DFT results

Ca2AlTiSi2O9F in P1 | r2SCAN | theoretical VBM–CBM gap 3.9 eV
La4GeAsS2 in P2/m, monoclinic | r2SCAN+rVV10 | elastic shear modulus 43.1 GPa | Young's modulus 108 GPa | negative ratio of transverse to axial strain 0.25 | density ρ 5.73 g/cm^3 | B 73.0 GPa | elastic anisotropy index Aᵁ 1.0
YMg4Ag2 in P42/mnm, tetragonal | r2SCAN | electric field gradient Vzz at Ag -1.52 ×10²¹ V/m² | silver electric field gradient (EFG) asymmetry parameter 0.23
orthorhombic Sb2Se3 in Pnma, orthorhombic, point defect Te_Sb, on the 4c site with fractional coordinates (0.03, 0.25, 0.17) | r2SCAN+rVV10 with HSE06 band edges (remark: further charges may be stable) | full width at half maximum of the emission band at room temperature for hole capture at charge -1 0.29 eV
ordered Zr0.5Ti0.5O2 in P2/c, monoclinic, point defect V_O, 4g (0.24, 0.08, 0.59), in the defect's most favourable growth limit | r2SCAN with HSE06 band edges (remark: further charges may be stable) | formation energy in the +2 charge state with the Fermi level at the valence band maximum -5.65 eV | formation energy in the +1 charge state with the Fermi level at the valence band maximum -1.97 eV | formation energy in the 0 charge state with the Fermi level at the valence band maximum 2.03 eV
NiFeCrO4 in P21 | r2SCAN+U | volume magnetization μ0M 0.48 T [observed: NiFeCrO4 (spinel, Fd-3m): saturation moment per atom = 0.057 μB (4 K)]
Sc2Se3 in R-3m, rhombohedral | r2SCAN+rVV10 | NN Sc–Se separation 2.60 Å
SrSn3Se4 in Pm | HSE06 + SOC | intrinsic conductivity normalised by the scattering time τ along the axis of highest σ at 600 K 0.0020 ×10¹⁸ per Ω m s | intrinsic conductivity normalised by the scattering time τ along the axis of highest σ at 900 K 0.058 ×10¹⁸ per Ω m s | undoped conductivity-to-relaxation-time ratio in the second most conductive principal direction at 600 K 0.0015 ×10¹⁸ per Ω m s | undoped conductivity-to-relaxation-time ratio in the second most conductive principal direction at 900 K 0.040 ×10¹⁸ per Ω m s | undoped electrical conductivity over relaxation time along the third principal axis at 600 K 0.00044 ×10¹⁸ per Ω m s | undoped electrical conductivity over relaxation time along the third principal axis at 900 K 0.012 ×10¹⁸ per Ω m s